- Cd₄S₂SeTe (space group No. 121): optB86b-vdW+U volume of the conventional unit cell 456.8 Å³, number of atoms in the cell 16